formula, method, remark, result
non-crystalline B23Co62Mo6Zr9, r²SCAN, a learned potential made the glass, isochoric specific heat capacity from harmonic phonons at 500 K 0.443 J g⁻¹ K⁻¹; isochoric specific heat capacity from harmonic phonons at 600 K 0.451 J g⁻¹ K⁻¹
amorphous Bi44Te56 oxide, r²SCAN+rVV10, a learned potential made the glass, isochoric specific heat capacity from harmonic phonons at 500 K 0.331 J g⁻¹ K⁻¹; isochoric specific heat capacity from harmonic phonons at 600 K 0.339 J g⁻¹ K⁻¹
Si0.78La0.22OxNy glass (N/(N+O) = 0.47), r²SCAN+rVV10, a learned potential made the glass, isochoric specific heat capacity from harmonic phonons at 100 K 0.182 J g⁻¹ K⁻¹; isochoric specific heat capacity from harmonic phonons at 150 K 0.287 J g⁻¹ K⁻¹; isochoric specific heat capacity from harmonic phonons at 200 K 0.377 J g⁻¹ K⁻¹; isochoric specific heat capacity from harmonic phonons at 250 K 0.453 J g⁻¹ K⁻¹; isochoric specific heat capacity from harmonic phonons at room temperature 0.517 J g⁻¹ K⁻¹; isochoric specific heat capacity from harmonic phonons at 400 K 0.610 J g⁻¹ K⁻¹
amorphous La52Al48 oxynitride with 29% N, r²SCAN+rVV10, a learned potential made the glass, isochoric specific heat capacity from harmonic phonons at 100 K 0.179 J g⁻¹ K⁻¹; isochoric specific heat capacity from harmonic phonons at 150 K 0.261 J g⁻¹ K⁻¹; isochoric specific heat capacity from harmonic phonons at 200 K 0.326 J g⁻¹ K⁻¹; isochoric specific heat capacity from harmonic phonons at 250 K 0.374 J g⁻¹ K⁻¹; isochoric specific heat capacity from harmonic phonons at room temperature 0.410 J g⁻¹ K⁻¹; isochoric specific heat capacity from harmonic phonons at 400 K 0.458 J g⁻¹ K⁻¹
Si0.91B0.09OxNy glass (N/(N+O) = 0.71), r²SCAN+rVV10, a learned potential made the glass, isochoric specific heat capacity from harmonic phonons at 500 K 0.977 J g⁻¹ K⁻¹; isochoric specific heat capacity from harmonic phonons at 600 K 1.05 J g⁻¹ K⁻¹
amorphous Ge29As12Te59, r²SCAN+rVV10, a learned potential made the glass, isochoric specific heat capacity from harmonic phonons at 100 K 0.184 J g⁻¹ K⁻¹; isochoric specific heat capacity from harmonic phonons at 150 K 0.209 J g⁻¹ K⁻¹; isochoric specific heat capacity from harmonic phonons at 200 K 0.220 J g⁻¹ K⁻¹; isochoric specific heat capacity from harmonic phonons at 250 K 0.226 J g⁻¹ K⁻¹; isochoric specific heat capacity from harmonic phonons at room temperature 0.229 J g⁻¹ K⁻¹; isochoric specific heat capacity from harmonic phonons at 400 K 0.232 J g⁻¹ K⁻¹
amorphous Fe65P18Sc11C6, r²SCAN, a learned potential made the glass, isochoric specific heat capacity from harmonic phonons at 500 K 0.502 J g⁻¹ K⁻¹; isochoric specific heat capacity from harmonic phonons at 600 K 0.508 J g⁻¹ K⁻¹
In12Se88 glass, r²SCAN+rVV10, a learned potential made the glass, isochoric specific heat capacity from harmonic phonons at 100 K 0.222 J g⁻¹ K⁻¹; isochoric specific heat capacity from harmonic phonons at 150 K 0.257 J g⁻¹ K⁻¹; isochoric specific heat capacity from harmonic phonons at 200 K 0.273 J g⁻¹ K⁻¹; isochoric specific heat capacity from harmonic phonons at 250 K 0.282 J g⁻¹ K⁻¹; isochoric specific heat capacity from harmonic phonons at room temperature 0.287 J g⁻¹ K⁻¹; isochoric specific heat capacity from harmonic phonons at 400 K 0.292 J g⁻¹ K⁻¹
Sn0.52Zn0.28Ge0.2O1.72 glass, r²SCAN+rVV10, a learned potential made the glass, isochoric specific heat capacity from harmonic phonons at 500 K 0.494 J g⁻¹ K⁻¹; isochoric specific heat capacity from harmonic phonons at 600 K 0.511 J g⁻¹ K⁻¹
amorphous Zn62W20Ga18 oxide, r²SCAN+rVV10, a learned potential made the glass, isochoric specific heat capacity from harmonic phonons at 100 K 0.201 J g⁻¹ K⁻¹; isochoric specific heat capacity from harmonic phonons at 150 K 0.282 J g⁻¹ K⁻¹; isochoric specific heat capacity from harmonic phonons at 200 K 0.342 J g⁻¹ K⁻¹; isochoric specific heat capacity from harmonic phonons at 250 K 0.386 J g⁻¹ K⁻¹; isochoric specific heat capacity from harmonic phonons at room temperature 0.419 J g⁻¹ K⁻¹; isochoric specific heat capacity from harmonic phonons at 400 K 0.463 J g⁻¹ K⁻¹
Si0.52B0.24P0.17Zn0.07O1.895 glass, r²SCAN+rVV10, a learned potential made the glass, isochoric specific heat capacity from harmonic phonons at 100 K 0.277 J g⁻¹ K⁻¹; isochoric specific heat capacity from harmonic phonons at 150 K 0.418 J g⁻¹ K⁻¹; isochoric specific heat capacity from harmonic phonons at 200 K 0.538 J g⁻¹ K⁻¹; isochoric specific heat capacity from harmonic phonons at 250 K 0.640 J g⁻¹ K⁻¹; isochoric specific heat capacity from harmonic phonons at room temperature 0.728 J g⁻¹ K⁻¹; isochoric specific heat capacity from harmonic phonons at 400 K 0.865 J g⁻¹ K⁻¹
Si0.94Mg0.06OxNy glass (N/(N+O) = 0.73), r²SCAN+rVV10, a learned potential made the glass, isochoric specific heat capacity from harmonic phonons at 500 K 0.964 J g⁻¹ K⁻¹; isochoric specific heat capacity from harmonic phonons at 600 K 1.03 J g⁻¹ K⁻¹